When C20H32Cl2CuN4O12 (P-1) is calculated with r2SCAN+rVV10 shifted to the HSE06 gap, the static index of refraction (electronic only) is 1.84, the high-frequency relative permittivity is 3.38, the index of refraction at 589 nm is 1.95, the long-wavelength birefringence is 0.655, the birefringence at 589 nm is 0.872 and the photon energy at which the direct absorption coefficient reaches 1 μm⁻¹ is 3.04 eV.
We ran MS0 on Sb substituting for As in CuAl3As2Se2 (P-4m2) (1 in 8) (remark: doubtful: it includes the strain energy of another functional's geometry) and found that its energy of substitution is 1.13 eV.
When SrOsO3 (Pnma) is calculated with r²SCAN, the calculated band gap is 0.00 eV.
When Mg2Ir3Si (Cmmm) is calculated with r²SCAN, the mean Bader charge on magnesium atoms is 1.62 e, the mean Bader charge on iridium atoms is -1.51 e and the mean Bader charge on silicon atoms is 1.28 e.
When Ag8Cu (C2/m) ((100) biaxial strain, ε = +1.5%) is calculated with GGA-PBEsol, the density of states within about 0.2 eV of the Fermi energy is 0.250 states/eV per atom, the E(ε) − E(0) is 4.033 meV atom⁻¹ and the half-trace of the in-plane stress tensor (compression negative) is 2.765 GPa.
We ran r²SCAN on CuZn2 (Cmcm) and found that its ε2 at 3 eV excluding the intraband (Drude) term is 18 and its ε2 at 5 eV excluding the intraband (Drude) term is 4.3.
We ran r2SCAN with HSE06 band edges on a substitutional potassium impurity at the barium site in Ba2MgB6O12 (R-3) (at the defect's most favorable μ limit) (remark: further charges may be stable) and found that its formation energy (EF = Eg/2) is 0.00 eV.
When IrGeTe4 (P2/m) (keeping the IrSnTe4 lattice) is calculated with DFT-LDA, the density of states within about 0.2 eV of the Fermi energy is 0.453 states/eV per atom.